Calculated properties

PET-OMAD-S (machine-learned potential) run on MoPt2-type VPt2 finished: lowest Γ-point phonon frequency excluding acoustic modes (imaginary reported as negative) = 108.2 cm⁻¹